Computed values

At the r2SCAN meta-GGA level, orthorhombic praseodymium nickel germanide Pr3Ni4Ge4 (Immm) shows a superconducting gap without 4f moments of 0.42 meV, a gap spread without 4f moments of 71 %, a London penetration depth without 4f moments of 69 nm, a coherence length without 4f moments of 110 nm, a Sommerfeld coefficient with phonon enhancement of 32 mJ/(K² mol of formula units) and a states of both spins at Fermi level of 0.75 per eV per atom.